Calculated properties

HISS predicts that Zn2SnCdTe4 (#12) has a V/N of 26.3 Å^3/atom.